Simulation summary

Crystal & Symmetry & Functional & Energy to sulfide it with H2S [eV per H₂S] \\
\hline
LiIr2O6 & P321 & r²SCAN & -8.15 \\